Formula  Space group  Case  Method  Result
MgAg2TiS4  I-4  (100) surface, 5.6 Å film  DFT-r2SCAN  surface EA 4.08 eV
ThAgRbSe3  Cmcm  -  r2SCAN+rVV10  root-mean-square displacement of Rb along one axis at 0 K 0.055 Å; root-mean-square displacement of Ag along one axis at 0 K 0.048 Å; root-mean-square displacement of Th along one axis at 0 K 0.032 Å; root-mean-square displacement of Se along one axis at 0 K 0.044 Å
CrBa2O4(100) slab  Pnma  outermost layer Ba, subsurface 3 O, Cr and BaO, from the bulk band edges  r2SCAN+U  surface EA 1.44 eV
Ba3P4  Fdd2  -  HSE06 + spin-orbit coupling  Seebeck coefficient along a at zero doping and T = 600 K -168 μV/K; Seebeck coefficient along a at zero doping and T = 900 K -67 μV/K; thermoelectric power of the undoped crystal parallel to the b axis at 600 K -398 μV/K; thermoelectric power of the undoped crystal parallel to the b axis at 900 K -462 μV/K; intrinsic Seebeck coefficient along the c axis at 600 K -292 μV/K; intrinsic Seebeck coefficient along the c axis at 900 K -383 μV/K